Simulation summary

According to PBEsol, with the gap widened to HSE06's, hexagonal AgScO$_2$ (P6$_3$/mmc, hexagonal) has an electronic permittivity with the gap widened to HSE06's of 5.1 and a static permittivity with the gap widened to HSE06's of 12.8.